{"compound": "Tl2SrCdCl6", "space_group": "R-3", "method": "HSE", "calculated bandgap [eV]": 5.16}
{"compound": "Nb3RuPt2", "space_group": "Pmma", "method": "r²SCAN", "Nb 4d PDOS at EF (states/eV/Nb atom)": 0.92, "Ru 4d PDOS at EF (states/eV/Ru atom)": 0.61, "Pt 5d PDOS at EF (states/eV/Pt atom)": 0.27}
{"compound": "2-MnP4", "system": "300 K", "method": "r²SCAN", "size of cubic forces relative to harmonic forces in per cent for classical thermal motion": 11, "percent of heat-carrying phonon scattering due to four-phonon processes": 3, "wave-like tunneling share of κL in percent": 0.00}
{"compound": "LiMg2Ag2", "space_group": "I4/mmm", "system": "(110)-oriented surface", "method": "r²SCAN", "E_vac − EF [eV]": 3.81}
{"compound": "Pd2Ni6N", "space_group": "Fm-3m", "system": "(111)-oriented surface, d_slab = 8.4 Å", "method": "r2SCAN+rVV10", "surface energy [J/m^2]": 2.25}
{"compound": "Mn3Cr5O16", "space_group": "Cm", "method": "r2SCAN+U", "DOS at EF [per eV per atom]": 0.27}
{"compound": "CaMnInBr5", "space_group": "C2/c", "method": "r2SCAN+U+rVV10", "electron effective mass m* [m0]": 1.50}
{"compound": "Zr3Ga", "space_group": "Pm-3m", "method": "r²SCAN", "free-carrier plasma frequency [eV]": 4.05, "Fermi velocity vF (rms) [×10⁵ m/s]": 4.59, "product of electrical resistivity ρ and carrier mean free path λ [×10⁻¹⁶ Ω m²]": 14.0}